Calculations on Ca₇H₁₂Cl₂ in P6̄, no. 174 (at 300 K) with r2SCAN yield an intragrain lattice thermal conductivity along a for a grain size of 100 nm of 4.0 W/m-K, a lattice thermal conductivity κ_L of an individual 100 nm crystallite along the b axis of 4.0 W/m-K and a lattice thermal conductivity along the c axis within a single 100 nm grain of 7.8 W/m-K. Calculations on Cs₃Ga₂F₉ in P6₃/mmc, no. 194 (at 300 K) with r2SCAN yield an intragrain lattice thermal conductivity along a for a grain size of 100 nm of 0.76 W/m-K, a lattice thermal conductivity κ_L of an individual 100 nm crystallite along the b axis of 0.76 W/m-K and a lattice thermal conductivity along the c axis within a single 100 nm grain of 0.93 W/m-K. With r2SCAN+rVV10, we obtain for LiZnPSe₄ in I4̄, no. 82 (at 300 K) an intragrain lattice thermal conductivity along a for a grain size of 100 nm of 1.7 W/m-K, a lattice thermal conductivity κ_L of an individual 100 nm crystallite along the b axis of 1.7 W/m-K and a lattice thermal conductivity along the c axis within a single 100 nm grain of 1.9 W/m-K. With r2SCAN, we obtain for Li₆MoN₄ in P4₂/nmc, no. 137 (at 600 K) an intragrain lattice thermal conductivity along a for a grain size of 100 nm of 3.8 W/m-K, a lattice thermal conductivity κ_L of an individual 100 nm crystallite along the b axis of 3.8 W/m-K and a lattice thermal conductivity along the c axis within a single 100 nm grain of 4.0 W/m-K. With r2SCAN, we obtain for ν-dysprosium orthoborate (at 600 K) an intragrain lattice thermal conductivity along a for a grain size of 100 nm of 1.8 W/m-K, a lattice thermal conductivity κ_L of an individual 100 nm crystallite along the b axis of 1.7 W/m-K and a lattice thermal conductivity along the c axis within a single 100 nm grain of 1.8 W/m-K. With r2SCAN, we obtain for BaCuInF₇ in C2/c, no. 15 (at 300 K) an intragrain lattice thermal conductivity along a for a grain size of 100 nm of 1.7 W/m-K, a lattice thermal conductivity κ_L of an individual 100 nm crystallite along the b axis of 1.5 W/m-K and a lattice thermal conductivity along the c axis within a single 100 nm grain of 1.5 W/m-K. With r2SCAN+U, we obtain for Mg₁₄ZnNiO₁₆ in P4/mmm, no. 123 (at 300 K) an intragrain lattice thermal conductivity along a for a grain size of 100 nm of 11 W/m-K, a lattice thermal conductivity κ_L of an individual 100 nm crystallite along the b axis of 11 W/m-K and a lattice thermal conductivity along the c axis within a single 100 nm grain of 13 W/m-K. With r2SCAN, we obtain for platinum(IV) pyrophosphate (PtP₂O₇) in P2₁/c, no. 14 (at 300 K) an intragrain lattice thermal conductivity along a for a grain size of 100 nm of 3.6 W/m-K, a lattice thermal conductivity κ_L of an individual 100 nm crystallite along the b axis of 3.8 W/m-K and a lattice thermal conductivity along the c axis within a single 100 nm grain of 4.9 W/m-K. Calculations on CaCuF₄ in I4/mcm, no. 140 (at 600 K) with r2SCAN yield an intragrain lattice thermal conductivity along a for a grain size of 100 nm of 2.2 W/m-K, a lattice thermal conductivity κ_L of an individual 100 nm crystallite along the b axis of 2.2 W/m-K and a lattice thermal conductivity along the c axis within a single 100 nm grain of 2.3 W/m-K. Calculations on GaVO₃ in Cmcm, no. 63 (at 600 K) with r2SCAN+U yield an intragrain lattice thermal conductivity along a for a grain size of 100 nm of 10 W/m-K, a lattice thermal conductivity κ_L of an individual 100 nm crystallite along the b axis of 4.4 W/m-K and a lattice thermal conductivity along the c axis within a single 100 nm grain of 6.7 W/m-K. Calculations on Ca₂AlCrO₅ in Ima2, no. 46 (at 600 K) with r2SCAN+U yield an intragrain lattice thermal conductivity along a for a grain size of 100 nm of 2.5 W/m-K, a lattice thermal conductivity κ_L of an individual 100 nm crystallite along the b axis of 2.6 W/m-K and a lattice thermal conductivity along the c axis within a single 100 nm grain of 2.8 W/m-K. Calculations on Sr₆GaN₅ in P6₃/mcm, no. 193 (at 300 K) with r2SCAN yield an intragrain lattice thermal conductivity along a for a grain size of 100 nm of 2.3 W/m-K, a lattice thermal conductivity κ_L of an individual 100 nm crystallite along the b axis of 2.3 W/m-K and a lattice thermal conductivity along the c axis within a single 100 nm grain of 2.8 W/m-K. With r2SCAN, we obtain for MgHgZn₂S₄ in I4̄2m, no. 121 (at 300 K) an intragrain lattice thermal conductivity along a for a grain size of 100 nm of 2.2 W/m-K, a lattice thermal conductivity κ_L of an individual 100 nm crystallite along the b axis of 2.2 W/m-K and a lattice thermal conductivity along the c axis within a single 100 nm grain of 1.6 W/m-K. With r2SCAN+rVV10, we obtain for RbVP₂S₇ in C2, no. 5 (at 600 K) an intragrain lattice thermal conductivity along a for a grain size of 100 nm of 0.83 W/m-K, a lattice thermal conductivity κ_L of an individual 100 nm crystallite along the b axis of 0.48 W/m-K and a lattice thermal conductivity along the c axis within a single 100 nm grain of 0.28 W/m-K. With r2SCAN+U, we obtain for SrVO₃ in P1̄, no. 2 (at 600 K) an intragrain lattice thermal conductivity along a for a grain size of 100 nm of 1.9 W/m-K, a lattice thermal conductivity κ_L of an individual 100 nm crystallite along the b axis of 1.2 W/m-K and a lattice thermal conductivity along the c axis within a single 100 nm grain of 1.2 W/m-K. Calculations on silver chromium dioxide (AgCrO₂) in P2/c, no. 13 (at 600 K) with r2SCAN+U yield an intragrain lattice thermal conductivity along a for a grain size of 100 nm of 10 W/m-K, a lattice thermal conductivity κ_L of an individual 100 nm crystallite along the b axis of 15 W/m-K and a lattice thermal conductivity along the c axis within a single 100 nm grain of 15 W/m-K. Calculations on neodymium oxytelluride (Nd₂O₂Te) in I4/mmm, no. 139 (at 300 K) with r2SCAN yield an intragrain lattice thermal conductivity along a for a grain size of 100 nm of 7.0 W/m-K, a lattice thermal conductivity κ_L of an individual 100 nm crystallite along the b axis of 7.0 W/m-K and a lattice thermal conductivity along the c axis within a single 100 nm grain of 2.0 W/m-K. With r2SCAN+rVV10, we obtain for Mg₂ZnTe₃ in Cc, no. 9 (at 300 K) an intragrain lattice thermal conductivity along a for a grain size of 100 nm of 4.0 W/m-K, a lattice thermal conductivity κ_L of an individual 100 nm crystallite along the b axis of 3.5 W/m-K and a lattice thermal conductivity along the c axis within a single 100 nm grain of 4.1 W/m-K. Calculations on Zn₂BeO₃ in Imm2, no. 44 (at 300 K) with r2SCAN yield an intragrain lattice thermal conductivity along a for a grain size of 100 nm of 17 W/m-K, a lattice thermal conductivity κ_L of an individual 100 nm crystallite along the b axis of 11 W/m-K and a lattice thermal conductivity along the c axis within a single 100 nm grain of 10 W/m-K. Calculations on iron(IV) fluoride (FeF₄) in P2₁/c, no. 14 (at 300 K) with r2SCAN+U+rVV10 yield an intragrain lattice thermal conductivity along a for a grain size of 100 nm of 1.4 W/m-K, a lattice thermal conductivity κ_L of an individual 100 nm crystallite along the b axis of 2.9 W/m-K and a lattice thermal conductivity along the c axis within a single 100 nm grain of 3.9 W/m-K. Calculations on Eu₂HoTaO₆ in P2₁/c, no. 14 (at 300 K) with r2SCAN yield an intragrain lattice thermal conductivity along a for a grain size of 100 nm of 2.6 W/m-K, a lattice thermal conductivity κ_L of an individual 100 nm crystallite along the b axis of 2.7 W/m-K and a lattice thermal conductivity along the c axis within a single 100 nm grain of 2.7 W/m-K. Calculations on calcium zirconium trioxide (CaZrO₃) in Cmcm, no. 63 (at 300 K) with r2SCAN yield an intragrain lattice thermal conductivity along a for a grain size of 100 nm of 9.8 W/m-K, a lattice thermal conductivity κ_L of an individual 100 nm crystallite along the b axis of 2.7 W/m-K and a lattice thermal conductivity along the c axis within a single 100 nm grain of 4.6 W/m-K. With r2SCAN, we obtain for NdCrS3 in Pnma (at 600 K) an intragrain lattice thermal conductivity along a for a grain size of 100 nm of 1.3 W/m-K, a lattice thermal conductivity κ_L of an individual 100 nm crystallite along the b axis of 3.2 W/m-K and a lattice thermal conductivity along the c axis within a single 100 nm grain of 1.5 W/m-K. Calculations on Ca₂BiGaO₆ in P2₁/c, no. 14 (at 300 K) with r2SCAN yield an intragrain lattice thermal conductivity along a for a grain size of 100 nm of 2.8 W/m-K, a lattice thermal conductivity κ_L of an individual 100 nm crystallite along the b axis of 2.9 W/m-K and a lattice thermal conductivity along the c axis within a single 100 nm grain of 2.9 W/m-K. With r2SCAN, we obtain for In₂Ga₄O₉ in P3̄c1, no. 165 (at 300 K) an intragrain lattice thermal conductivity along a for a grain size of 100 nm of 4.6 W/m-K, a lattice thermal conductivity κ_L of an individual 100 nm crystallite along the b axis of 4.6 W/m-K and a lattice thermal conductivity along the c axis within a single 100 nm grain of 4.9 W/m-K. Calculations on AgCuSc2O4 in P-6m2 (at 600 K) with r2SCAN yield an intragrain lattice thermal conductivity along a for a grain size of 100 nm of 6.0 W/m-K, a lattice thermal conductivity κ_L of an individual 100 nm crystallite along the b axis of 6.0 W/m-K and a lattice thermal conductivity along the c axis within a single 100 nm grain of 7.4 W/m-K. With r2SCAN+rVV10, we obtain for SnVS₃ in Pnma, no. 62 (at 300 K) (remark: metallic, and in good metals electrons carry most of the heat; the lattice part leaves out scattering by electrons, so may be too high) an intragrain lattice thermal conductivity along a for a grain size of 100 nm of 0.57 W/m-K, a lattice thermal conductivity κ_L of an individual 100 nm crystallite along the b axis of 1.8 W/m-K and a lattice thermal conductivity along the c axis within a single 100 nm grain of 0.39 W/m-K. Calculations on K₂Zn₃(SeO₃)₄ in C2/c, no. 15 (at 300 K) with r2SCAN yield an intragrain lattice thermal conductivity along a for a grain size of 100 nm of 0.48 W/m-K, a lattice thermal conductivity κ_L of an individual 100 nm crystallite along the b axis of 0.73 W/m-K and a lattice thermal conductivity along the c axis within a single 100 nm grain of 0.73 W/m-K. Calculations on LiDyP4O12 in C2/c (at 300 K) with r2SCAN yield an intragrain lattice thermal conductivity along a for a grain size of 100 nm of 2.2 W/m-K, a lattice thermal conductivity κ_L of an individual 100 nm crystallite along the b axis of 2.3 W/m-K and a lattice thermal conductivity along the c axis within a single 100 nm grain of 1.9 W/m-K. Calculations on BaPt(PO₄)₂ in C2/m, no. 12 (at 300 K) with r2SCAN yield an intragrain lattice thermal conductivity along a for a grain size of 100 nm of 1.8 W/m-K. With r2SCAN, we obtain for scandium oxysulphide (Sc₂O₂S) in P6₃/mmc, no. 194 (at 300 K) an intragrain lattice thermal conductivity along a for a grain size of 100 nm of 12 W/m-K, a lattice thermal conductivity κ_L of an individual 100 nm crystallite along the b axis of 12 W/m-K and a lattice thermal conductivity along the c axis within a single 100 nm grain of 7.8 W/m-K. With r2SCAN, we obtain for SCOC (Sr₂CuO₂Cl₂) in I4/mmm, no. 139 (at 600 K) an intragrain lattice thermal conductivity along a for a grain size of 100 nm of 2.5 W/m-K, a lattice thermal conductivity κ_L of an individual 100 nm crystallite along the b axis of 2.5 W/m-K and a lattice thermal conductivity along the c axis within a single 100 nm grain of 0.59 W/m-K.